First-principles data

Crystal  Space group  System  Functional  Result
NiMg2KH8  #164  -  DFT (r2SCAN)  mass per unit volume 1.94 g/cm³; formation energy ΔEcp relative to the most competing phases 70 meV atom⁻¹; atomisation energy per atom 2.49 eV/atom; total density of states (TDOS) at EF 0.13 per eV per atom
Tl2LaBa  #225  -  r2SCAN+rVV10  magnetization M 0.00 Bohr magnetons per atom
Ni2LaSi2  #139  -  PET-OMAD-S (machine-learned potential)  Voigt–Reuss–Hill shear modulus 58.05 GPa; Young's modulus E in the Hill approximation 149.6 GPa; single-crystal elastic constant C11 205.2 GPa; single-crystal elastic constant C12 74.71 GPa; single-crystal elastic constant C13 89.62 GPa; single-crystal elastic constant C33 150.5 GPa
ScMgCu4  F-43m  -  DFT (r2SCAN)  solar absorptance of a flat surface 31 %; Q_LSP (−ε′/ε″) at 633 nm 0.60; 633 nm reflectivity 65 %; daylight transmittance at a film thickness of 10 nm 29 %; polarization contrast in reflectance at 633 nm 0 points; imaginary part of the interband dielectric function averaged over 800–2500 nm 51.9
Cd2STe  #115  +1.5% biaxial strain in the (001) plane  DFT (PBE)  cell volume per atom 31.6 Å³ per atom
Fe2LaO3N  #182  -  DFT (PBE)  mass per unit volume 5.22 g/cm³; formation energy ΔEcp relative to the most competing phases 232 meV atom⁻¹; atomisation energy per atom 5.62 eV/atom
ZrSeS  #12  -  r2SCAN+rVV10  mass per unit volume 3.74 g/cm³; atomisation energy per atom 5.53 eV/atom
MoWTe4  #31  two-dimensional structure, 1 layer  PBE+D3(BJ)  energy of cleavage 0.57 J/m^2